{"compound": "tetragonal Ba4CaTe5", "space_group": "I4/mmm", "method": "PET-OMat-S (machine-learned potential)", "bulk modulus [GPa]": 29}
{"compound": "tetragonal CsLaSn2O6", "space_group": "P4/mmm", "method": "SevenNet-0 (machine-learned potential)", "bulk modulus [GPa]": 138}
{"compound": "tetragonal Pt5CuSi", "space_group": "P4/mmm", "method": "r2SCAN meta-GGA", "bulk modulus [GPa]": 231}
{"compound": "rhombohedral Sc4Ni3Au", "space_group": "R-3m", "method": "r2SCAN meta-GGA", "bulk modulus [GPa]": 114}